Compound & Symmetry & System & Theory & Remark & Result \\
\hline
VCr$_{3}$ & Immm & - & r²SCAN & - & volume 12.9 Å³/atom \\
TiSi$_{2}$(111) [Fddd] on KMgF$_{3}$(100) [Pm$\bar{3}$m] & - & - & r2SCAN+rVV10 & - & shortest distance across 1.76 Å; interface dipole 1.97 eV \\
Ac$_{4}$N$_{2}$SeO$_{2}$ & C2/m & - & AM05 & doubtful: it includes the strain energy of another functional's geometry & energy of mixing from Ac4N2O3 and Ac4N2Se3 in the C2/m structure 58.40 meV/atom \\
Zr$_{5}$N$_{6}$ & Cmcm & (130) slab & r²SCAN & - & surface energy 1.64 J/m2 \\